First-principles data

PBEsol gives Rb2Au2IBr5 in P1 a unit cell volume of 335.0 Å³ and a number of formula units Z of 1. N12 gives ScAlO3 perovskite in Pnma a conventional cell volume (20 atoms) of 181.3 Å³. MACE-MPA-0 (machine-learned potential) predicts that Hf3SnO8 in Amm2 has a cell volume (Z = 2) of 273.8 Å³ and a volume per atom of 11.41 Å³. r2SCAN gives CsPTeO5 in P-1 a volume of the conventional unit cell (Z = 2) of 293.0 Å³.